{"compound": "V2Sn3S7Se3", "space_group": "P3m1", "method": "PBEsol+DMFT", "γel [mJ/(mol K²)]": 106.28}
{"compound": "Zr2MoAu", "space_group": "P4/mmm", "method": "PBEsol+DMFT", "γel [mJ/(mol K²)]": 8.052}
{"compound": "Nb2AuC", "space_group": "R-3m", "system": "biaxial ε∥ = +0.5%, (10-10) plane", "method": "PBEsol+DMFT", "γel [mJ/(mol K²)]": 5.396}
{"compound": "NbAg3", "space_group": "Fm-3m", "method": "PBEsol+DMFT", "γel [mJ/(mol K²)]": 4.660}